r2SCAN+U predicts that Pb$_2$MnHF$_{10}$ (space group P$\bar{1}$) has a magnetic moment of 0.00 μB per formula unit. r2SCANh predicts that Sc17GaIr6O36 (space group P1) has a magnetic moment of 0.00 μB/formula unit. r2SCAN+rVV10 gives YO(OH) (space group P21/m) a net magnetic moment of 0.00 μB per formula unit. r²SCAN gives Mn$_2$NiLa$_4$O$_{10}$ (space group I4/mmm) (remark: another spin order may be lower) a total spin moment of 10.00 μB per formula unit. r²SCAN gives Pt$_4$Rh$_5$ (space group I4/mmm) a net magnetic moment of 0.00 μB per formula unit. r2SCANh predicts that Zn$_{15}$SrSi$_{16}$As$_{16}$P$_{16}$ (space group C2) has a magnetic moment of 0.00 μB/formula unit. r2SCAN+rVV10 predicts that HgMgGe$_2$P$_4$ (space group I$\bar{4}$) has a magnetic moment per formula unit of 0.00 μB. r²SCAN predicts that MgAuIn4 (space group P4/nbm) has a net magnetic moment of 0.00 μB per formula unit. PBEsol+SOC gives InCo$_2$Ta (space group Fm$\bar{3}$m) a magnetic moment of 2.01 μB per formula unit. HSE predicts that In<sub>2</sub>GaAlAs<sub>4</sub> (indium gallium aluminum arsenide) (space group I-4, #82) has a total magnetic moment of 0.00 μB/formula unit. r2SCAN+rVV10 predicts that Fr$_4$Sb$_2$S$_5$ (space group C2) has a total spin moment per formula unit of 0.00 μB. r²SCAN predicts that GaFe$_3$Ge$_2$ (space group P6/mmm) has a magnetic moment per formula unit of 0.00 μB.